Simulation summary

compound	space group	functional	remark	result
α-NaVO3	C2/c	DFT-PBEsol	-	unit cell volume 563.3 Å³; number of atoms in the cell 40
La2Zr2O7 (lanthanum zirconium oxide)	Fd-3m	DFT-HSE06	-	volume of the unit cell (88 atoms) 1254 Å³
LaPt2Cu2	P4/mmm	DFT-PBEsol	-	unit cell volume 90.54 Å³; number of formula units Z 1
NiAs-type titanium monoantimonide	P6_3/mmc	DFT-r2SCAN	-	conventional cell volume (4 atoms) 88.08 Å³
MoF5 (molybdenum(V) fluoride)	C2/m	DFT-PBE	it relaxed far from the starting structure	unit cell volume (Z = 8) 949.9 Å³
ZnMn4S5	I-4m2	r2SCAN+rVV10	-	volume of the unit cell 412.8 Å³; number of formula units Z 2; volume per atom 20.64 Å³
LaCeB6C6	R3m	DFT-PBEsol	-	unit cell volume (hexagonal axes) 404.1 Å³; number of formula units Z 3
Li8SiO6	P63cm	r2SCAN+rVV10	-	volume of the unit cell 263.7 Å³; number of atoms in the cell 30